formula, space group, theory, total spin moment [μB/formula unit]
Mg15CdO16, P4/mmm, HSE06, 0.00